First-principles data

When non-crystalline Zr<sub>0.57</sub>Ta<sub>0.43</sub>O<sub>x</sub> is calculated with r2SCAN+rVV10 (remark: a learned potential made the glass), the electronic dielectric constant is 4.58 and the ε<sub>static</sub> is 21.5.